Within r2SCAN+rVV10, Fm-3m SrF2(111) on P63/mmc WS2(0001) is found to have a W_sep of 0.27 J/m2, a minimum distance across the interface d_min of 2.94 angstrom and an interfacial dipole shift of 0.19 eV.

P42/nmc HfO2(101) on R-3 Ba2BiSbO6(0001) was studied in r2SCAN+rVV10, where its W_sep equals 0.88 J/m2, its minimum distance across the interface d_min equals 1.96 angstrom and its interfacial dipole shift equals 1.14 eV.

Within r2SCAN+rVV10, AuSn (101̄0) grown on Sr₂ZnN₂ (110) (remark: this method failed a lab check: work of separation) is found to have a W_sep of 1.05 J/m2.

Within r2SCAN+rVV10, Pnma NiSi(111) on Fm-3m PbSe(100) (remark: this method failed a lab check: work of separation) is found to have a W_sep of 1.40 J/m2.

the W (110)–PbO (001) interface was studied in r2SCAN+rVV10 (remark: this method failed its lab check), where its W_sep equals 1.00 J/m2, its W_adh (upper limit 2 × metal surface energy) equals 1.00 J/m2 and its Young contact angle θY equals 138 degrees.

Within r2SCAN+rVV10, ZnSnAs₂ (110) grown on ZnSnP₂ (110) is found to have a W_sep of 1.77 J/m2, a closest atomic contact across the interface of 2.34 angstrom and a potential step due to the interface dipole of -0.10 eV.

Within r2SCAN+rVV10, MnIr (112) grown on MgAu (110) is found to have a W_sep of 2.93 J/m2, a minimum distance across the interface d_min of 2.66 angstrom and an interfacial contact potential of 0.137 eV.

Within r2SCAN+rVV10, Cmcm ZrSi(010) on Pnma CaZrO3(100) (remark: this method failed a lab check: work of separation) is found to have a W_sep of 1.33 J/m2.

Within r2SCAN+rVV10, I-42d MgGeP2(110) on I-42d AgGaS2(110), fit 2 is found to have a W_sep of 0.94 J/m2, a closest atomic contact across the interface of 2.13 angstrom and a potential step due to the interface dipole of -0.23 eV.

Sb₂Te₂Se (0001) grown on Ba₂ZnSb₂ (010) was studied in r2SCAN+rVV10, where its W_sep equals 0.489 J/m2, its minimum distance across the interface d_min equals 3.51 angstrom and its interfacial dipole shift equals 1.10 eV.

P4/mmm MnPt(110) on P6/mmm AlB2(10-11) was studied in r2SCAN+rVV10, where its W_sep equals 3.38 J/m2, its minimum distance across the interface d_min equals 2.18 angstrom and its interfacial contact potential equals -0.03 eV.

Within r2SCAN+rVV10, ThCu₂P₂ (0001) grown on Bi₂Se₃ (0001) is found to have a W_sep of 0.679 J/m2, a minimum distance across the interface d_min of 2.49 angstrom and an interfacial dipole shift of 0.131 eV.

Fd-3m TiW(111) [bcc (111)] on P63/mmc Hf3Al3C5(0001) was studied in r2SCAN+rVV10, where its W_sep equals 3.59 J/m2, its minimum distance across the interface d_min equals 2.27 angstrom and its interfacial contact potential equals 1.11 eV.

Within r2SCAN+rVV10, YSb (100) grown on TeO₃ (123̄2) (remark: this method failed a lab check: work of separation) is found to have a W_sep of 2.90 J/m2.

MgWO₄ (010) grown on ZnO₂H₂ (001) was studied in r2SCAN+rVV10, where its W_sep equals 1.34 J/m2, its minimum distance across the interface d_min equals 1.98 angstrom and its interfacial dipole shift equals -0.840 eV.

Cs₂O (0001) grown on K₃Bi (0001) was studied in r2SCAN+rVV10, where its W_sep equals 0.16 J/m2, its minimum distance across the interface d_min equals 2.66 angstrom and its interfacial dipole shift equals -0.49 eV.

Within r2SCAN+rVV10, SiS₂ (110) grown on Ba₂ZrO₄ (110) is found to have a W_sep of 0.27 J/m2, a minimum distance across the interface d_min of 2.96 angstrom and an interfacial dipole shift of -0.33 eV.

Within r2SCAN+rVV10, ScAl₃ (111) grown on ZrSe₂ (0001) (remark: this method failed a lab check: work of separation) is found to have a W_sep of 0.708 J/m2.

BaMoO₃ (100) grown on BiTi₈O₇ (010) was studied in r2SCAN+rVV10, where its W_sep equals 1.73 J/m2, its minimum distance across the interface d_min equals 1.95 angstrom and its interfacial contact potential equals -0.07 eV.

Within r2SCAN+rVV10, Cd (0001) grown on ZrMo₂ (111) is found to have a W_sep of 3.41 J/m2, a minimum distance across the interface d_min of 2.95 angstrom and an interfacial contact potential of -0.59 eV.

Within r2SCAN+rVV10, MnBi (101̄0) grown on LiCl (100) (remark: this method failed a lab check: work of separation) is found to have a W_sep of 0.21 J/m2.

Fd-3m MgAl2O4(110) on P-4m2 AlGaAs2(112) [zincblende (110)] was studied in r2SCAN+rVV10, where its W_sep equals 1.39 J/m2, its minimum distance across the interface d_min equals 1.80 angstrom and its interfacial dipole shift equals -1.37 eV.

Within r2SCAN+rVV10, TiAl (101) grown on Nb₃Pt (111) is found to have a W_sep of 4.14 J/m2, a minimum distance across the interface d_min of 2.50 angstrom and an interfacial contact potential of 0.44 eV.

Cu₂CdGeTe₄ (001) grown on HfPdSn (100) was studied in r2SCAN+rVV10, where its W_sep equals 2.09 J/m2, its minimum distance across the interface d_min equals 2.66 angstrom and its interfacial dipole shift equals 0.39 eV.

InGaSb₂ (100) [zincblende (110)] grown on ScAlN₂ (100) [wurtzite (11-20)] was studied in r2SCAN+rVV10, where its W_sep equals 0.892 J/m2, its minimum distance across the interface d_min equals 1.96 angstrom and its interfacial dipole shift equals 2.56 eV.

Within r2SCAN+rVV10, Pnma SrCaSi(001) on P4/mmm TlAlF4(001) is found to have a W_sep of 0.627 J/m2, a minimum distance across the interface d_min of 2.44 angstrom and an interfacial dipole shift of 0.0946 eV.

Within r2SCAN+rVV10, Pnma PbBi2S4(100) on Fm-3m SrF2(111) is found to have a W_sep of 0.374 J/m2, a minimum distance across the interface d_min of 2.57 angstrom and an interfacial dipole shift of 0.442 eV.

Within r2SCAN+rVV10, K₃As (101̄0) grown on Ta₃N₅ (110) is found to have a W_sep of 0.736 J/m2, a minimum distance across the interface d_min of 2.77 angstrom and an interfacial dipole shift of -2.33 eV.

hexagonal MoTe₂ (0001) grown on CaZn₂P₂ (0001) was studied in r2SCAN+rVV10, where its W_sep equals 0.382 J/m2, its minimum distance across the interface d_min equals 3.23 angstrom and its interfacial dipole shift equals -0.353 eV.

BeTe (111)B grown on BaS₃ (101) was studied in r2SCAN+rVV10, where its W_sep equals 0.721 J/m2, its minimum distance across the interface d_min equals 2.01 angstrom and its interfacial dipole shift equals 1.98 eV.

Within r2SCAN+rVV10, the Tl (0001)–WB (112) interface is found to have a W_sep of 1.49 J/m2, a W_adh (upper limit 2 × metal surface energy) of 0.94 J/m2, a Young contact angle θY of 0 degrees and an interfacial separation of 2.37 angstrom.

Pn-3m Ag2O(110) on R-3m CaCN2(11-20) was studied in r2SCAN+rVV10, where its W_sep equals 1.05 J/m2, its minimum distance across the interface d_min equals 2.14 angstrom and its interfacial dipole shift equals 0.892 eV.